DFT results

[RPBE] (20-1)-oriented Pt1 Si2 Zr2 surface (space group C2/m), slab: large: DFT (RPBE) adsorption energy for H* = -0.676 eV
[r²SCAN+rVV10] PtGe (101)/Ca3PN (110) stack (remark: this method failed a lab check: work of separation): interfacial work of separation = 1.80 J m⁻²
[r²SCAN with HSE06 band edges] F2 O3 W1 Zn1 (space group Cmcm), Tm_{Zn} center, in the growth that favours it most (remark: further charges may be stable): energy of defect formation with the Fermi level at the gap centre = -0.39 eV
[r2SCAN meta-GGA] Mg1 O5 Sn1 Sr2 (space group Cmc21): hole effective mass along c = 2.5 m_e, b-axis hole effective mass = 4.6 m_e, hole mass along the a-axis = 6.2 m_e
[r²SCAN shifted to the HSE06 gap] O4 Ti1 Zr1 (space group I41/a): n_⊥c (λ = 589 nm) = 2.34, refractive index for 589 nm light polarised parallel to the c-axis = 2.17; vs experimental value: O4 Ti1 Zr1 (Pbcn): refractive index 2.2 (film, at 500 nm)
[r²SCAN, from the optical spectrum] Cu11 Ge1 S15 Zn3 (space group Cm): intraband plasma energy ħω_p = 2.51 eV
[r2SCAN meta-GGA] Ba1 Cu2 Zn3 (space group P6/mmm): d_NN(Cu–Zn) = 2.60 angstrom, d_NN(Ba–Cu) = 3.24 angstrom
[r²SCAN + spin-orbit coupling] La4 N2 S1 Se2 (space group C2/m), n-type carriers (remark: The undoped crystal's own electrons and holes change the coefficient by 10 μV/K or more up to 10¹⁸ per cm³ at 900 K, and the second set's often at heavier doping and lower temperature too. Those values hang on the gap, and on giving electrons and holes the same relaxation time. r2SCAN usually makes a gap too narrow. HSE06 gives these bands a gap of 1.62 eV): Seebeck coefficient α for a doping density of 1e+18/cm³ at room temperature = -570 μV K⁻¹, Seebeck coefficient α for a doping density of 1e+19/cm³ at room temperature = -372 μV K⁻¹, Seebeck coefficient α for a doping density of 1e+20/cm³ at room temperature = -178 μV K⁻¹, Seebeck coefficient α for a doping density of 1e+21/cm³ at room temperature = -38 μV K⁻¹
[rSCAN] C2 Cd1 Ge1 Zr4 (space group P-6m2): density of states within about 0.2 eV of the Fermi energy = 0.443 states/eV per atom
[HSE06 hybrid DFT] Pb2Bi2Se5 (space group Pnma): calculated smallest valence-to-conduction band separation at the same k-point = 1.10 eV
[r²SCAN+rVV10] Ba4 Br3 Ga1 (space group P2/c): mean atoms-in-molecules (AIM) charge on Ba = 1.22 e, mean atoms-in-molecules (AIM) charge on Ga = -2.05 e, mean atoms-in-molecules (AIM) charge on Br = -0.94 e
[r2SCAN meta-GGA] Ge3 Te3 Y10 (space group P-62m): bulk elastic modulus = 70 GPa
[r2SCAN meta-GGA] zinc-blende ZnSe (space group F-43m), interstitial H: metastable donor level (0/+1) above E_v = 1.77 eV, metastable acceptor level (-1/0) above E_v = 0.84 eV
[r²SCAN+rVV10] 61In2O3·39Ga2O3 glass (remark: a learned potential made the glass; this method failed its lab check; its conductivities tend to be low): thermal conductivity (Allen-Feldman, 600 K) = 0.905 W m⁻¹ K⁻¹
[r²SCANh] chalcopyrite CdSiAs2 (space group I-42d): calculated largest E_g near the Fermi energy = 1.612 eV, calculated ε(lowest unoccupied) − ε(highest occupied) = 1.612 eV; vs experimental value: band gap 1.6 eV
[DFT (PBEsol)] Nb2VC2 (space group C2/m), (20-1) surface: work function Φ = 4.0 eV
[r²SCAN+rVV10] Ge2 Mo1 S7 (space group C2): calculated smallest valence-to-conduction band separation at the same k-point = 1.39 eV
[MACE-MPA-0 (machine-learned potential)] Cu6NAsBi2 (space group Fm-3m): formation energy from the elements = 0.3 eV per atom
[r2SCAN meta-GGA] In1 Ru1 Sc1 (space group Cmcm): 3d orbital population per Sc atom (occupied states) = 1.8, centroid of the occupied Sc 3d PDOS (E_F = 0) = -2.24 eV, 4d orbital population per Ru atom (occupied states) = 7.5, centroid of the occupied Ru 4d PDOS (E_F = 0) = -2.28 eV, 5s orbital population per In atom (occupied states) = 1.1, centroid of the occupied In 5s PDOS (E_F = 0) = -6.51 eV
[r²SCAN+U] Cu2 F5 K1 (space group Imma): mean K Bader volume = 19.5 Å^3, mean Cu Bader volume = 9.9 Å^3, mean F Bader volume = 14.2 Å^3
[HSE06 hybrid DFT] C1 N4 Si2 (space group Aea2), Ti_{C} center (remark: further charges may be stable): transition level (-4/-3) above E_v = 5.64 eV, transition level (-4/-3) below E_c = 0.15 eV
[r2SCAN meta-GGA] hexagonal PuH3 (space group P63/mmc): maximum spin moment within an atomic sphere = 4.12 μB
[r2SCAN meta-GGA] Ca1 P5 (space group P21/m): bulk elastic modulus = 43 GPa
[r²SCAN+rVV10] Cs3 Np1 Se8 Y3 (space group R-3m): energy above the convex hull = 1 meV atom⁻¹, crystal binding energy relative to isolated atoms = 4.76 eV per atom, density = 5.01 g cm⁻³, E_form (SOC) = -1.962 eV per atom
[r²SCAN+rVV10] 78.9SnO2·15.8WO3·5.3In2O3 glass (remark: a learned potential made the glass; this method failed its lab check; its conductivities tend to be low): harmonic Allen-Feldman heat conductivity at room temperature = 0.747 W m⁻¹ K⁻¹, α(300 K) = 0.311 mm²/s
[r²SCAN with HSE06 band edges] Lu3Si5 on β-Ga2O3(100) (remark: this method failed its lab check): n-SBH = -0.10 eV, p-SBH = 4.29 eV
[G0W0+BSE] Ag1 H1 S1 (space group Aem2), -0.75% biaxial strain in the (100) plane: BSE refractive index at 589 nm = 2.448
[r2SCAN meta-GGA] Bi4 Hf3 Ni4 (space group I-42m), small hole polaron (remark: no self-trapped carrier was found): polaron binding energy = 0.00 eV
[r²SCAN+U] Cr1 F5 V1 (space group C2/c): bulk elastic modulus = 84 GPa
[r2SCAN meta-GGA] N4 Ti3 Zr1 (space group Cmmm): ω_p = 7.2 eV, rms Fermi velocity = 0.71 ×10⁶ m/s, total density of states at E_F (spin up + spin down) = 0.41 per eV per atom, electron-phonon coupling strength = 0.82, electron-phonon coupling parameter for transport = 1.08, λ_tr-weighted median phonon energy = 26 meV
[r²SCAN + spin-orbit coupling] H4 O6 P2 Sr1 (space group P-1), holes in the valence band (remark: The holes are so heavy that they may hop rather than move in bands, which the calculation assumes): Seebeck coefficient α for a doping density of 1e+18/cm³ at 900 K = 852 μV K⁻¹, Seebeck coefficient α for a doping density of 1e+19/cm³ at 900 K = 654 μV K⁻¹, Seebeck coefficient α for a doping density of 1e+20/cm³ at 900 K = 456 μV K⁻¹, Seebeck coefficient α for a doping density of 1e+21/cm³ at 900 K = 257 μV K⁻¹
[r²SCAN + spin-orbit coupling] La3 N5 Se2 Ta2 (space group I4/mmm) (remark: The undoped crystal's own electrons and holes change the coefficient by 10 μV/K or more up to 10¹⁹ per cm³ at 600 K and up to 10²⁰ at 900 K, and the second set's often at heavier doping and lower temperature too. Those values, of which some even have their sign reversed, hang on the gap, and on giving electrons and holes the same relaxation time. r2SCAN usually makes a gap too narrow. HSE06 gives these bands a gap of 0.72 eV): intrinsic a-axis conductivity per unit relaxation time (σ_a/τ) at room temperature = 0.0055 ×10¹⁸ per Ω m s, intrinsic a-axis conductivity per unit relaxation time (σ_a/τ) at T = 600 K = 0.31 ×10¹⁸ per Ω m s, intrinsic a-axis conductivity per unit relaxation time (σ_a/τ) at T = 900 K = 1.4 ×10¹⁸ per Ω m s, relaxation-time-normalized electrical conductivity of the undoped crystal parallel to the c axis at room temperature = 0.00018 ×10¹⁸ per Ω m s, relaxation-time-normalized electrical conductivity of the undoped crystal parallel to the c axis at 600 K = 0.013 ×10¹⁸ per Ω m s, relaxation-time-normalized electrical conductivity of the undoped crystal parallel to the c axis at 900 K = 0.068 ×10¹⁸ per Ω m s